Crystal; Space group; Functional; Result
rhombohedral C₃H₁₂GaN; #160; HSE06+D3(BJ); "unit cell volume (hexagonal axes) 474.5 Å³; number of formula units Z 3"
monoclinic FeMnS₃; #11; DFT-PBEsol; "unit cell volume (10 atoms) 141.7 Å³; volume per atom 14.17 Å³"
Ti5W4O12(PO4)7; P1; r2SCAN+U; "conventional cell volume 770.0 Å³; number of atoms in the cell 56"
hexagonal CaHCl; #194; RPBE; cell volume V (6 atoms) 111.1 Å³
monoclinic La₆Pt₂Se₃S; #12; r2SCAN+rVV10; "unit cell volume 667.9 Å³; number of formula units Z 2"
trigonal ordered In₀.₂₅Ga₀.₇₅N; #156; GFN1-xTB (tight binding); "volume of the conventional unit cell (8 atoms) 111.4 Å³; volume per atom 13.92 Å³"
BeC2; P6/mmm; DFT (r2SCAN); volume of the conventional unit cell (Z = 1) 37.92 Å³
monoclinic CaNi₇Ge₁₂O₃₂; #8; r2SCAN+U; "cell volume (104 atoms) 1083 Å³; volume per atom 10.41 Å³"